Computed values

1. V4MoFe3 in Pmmm, No. 47: r2SCAN interband ε2 averaged over 800–2500 nm 38
2. Pd5CdSe in P4/mmm, No. 123: r2SCAN interband ε2 averaged over 800–2500 nm 49
3. BaSn2Bi in Cmcm, No. 63: r2SCAN+rVV10 interband ε2 averaged over 800–2500 nm 31
4. Y4Ge2SeS in P2/m: r2SCAN interband ε2 averaged over 800–2500 nm 13
5. Hf4IrCu in P4/mmm, No. 123: r2SCAN interband ε2 averaged over 800–2500 nm 44
6. Sc4Pd15Bi in P4/mmm, No. 123: r2SCAN interband ε2 averaged over 800–2500 nm 27
7. Sc8Si3Te4Se in R-3m: r2SCAN interband ε2 averaged over 800–2500 nm 8.1
8. HfTiCSe in R3m: r2SCAN interband ε2 averaged over 800–2500 nm 30
9. Sc2AgAl8 in P4/mmm: r2SCAN interband ε2 averaged over 800–2500 nm 34
10. Cr2Ni5Ru in Immm, No. 71: r2SCAN interband ε2 averaged over 800–2500 nm 59
11. SrRu2As2 in I4/mmm: r2SCAN interband ε2 averaged over 800–2500 nm 14
12. ScZrGa2 in Amm2, No. 38: r2SCAN interband ε2 averaged over 800–2500 nm 28
13. Sc3MoAl8 in R3m: r2SCAN interband ε2 averaged over 800–2500 nm 43
14. WNi2Rh in Pnma, No. 62: r2SCAN interband ε2 averaged over 800–2500 nm 47
15. HfTaCu2Si4 in P4mm: r2SCAN interband ε2 averaged over 800–2500 nm 27
16. Hf3NbC4 in Cmmm, No. 65: r2SCAN interband ε2 averaged over 800–2500 nm 7.2
17. Mg3Pd12Bi in P4/mmm: r2SCAN interband ε2 averaged over 800–2500 nm 48
18. Fe5IrSi2 in P-4m2: r2SCAN interband ε2 averaged over 800–2500 nm 24
19. Pt12AuSb3 in P4/mmm: r2SCAN interband ε2 averaged over 800–2500 nm 37
20. AgMnSe2 in P-3m1: r2SCAN interband ε2 averaged over 800–2500 nm 21
21. Y3Au4Ge4 in Immm, No. 71: r2SCAN interband ε2 averaged over 800–2500 nm 24
22. TiTa3Fe4 in P4/mmm, No. 123: r2SCAN interband ε2 averaged over 800–2500 nm 25
23. half-Heusler MgAuSn: r2SCAN interband ε2 averaged over 800–2500 nm 13
24. SrPd9As2 in I41/amd, No. 141: r2SCAN interband ε2 averaged over 800–2500 nm 46
25. Y3Ni4Ge2Si2 in Immm, No. 71: r2SCAN interband ε2 averaged over 800–2500 nm 21
26. Ti3SiC in Cmcm, No. 63: r2SCAN interband ε2 averaged over 800–2500 nm 22
27. SrCaZnSi3 in Fmmm: r2SCAN interband ε2 averaged over 800–2500 nm 15
28. BaNiSn in Pnma, No. 62: r2SCAN interband ε2 averaged over 800–2500 nm 28
29. Au6Zn2In in C2/m: r2SCAN interband ε2 averaged over 800–2500 nm 49
30. Sr2AgAl4Si3 in P-4m2, No. 115: r2SCAN interband ε2 averaged over 800–2500 nm 27
31. SrCu2Zn4 in I4/mmm, No. 139: r2SCAN interband ε2 averaged over 800–2500 nm 44
32. TbNiAl in P-62m, No. 189: r2SCAN interband ε2 averaged over 800–2500 nm 39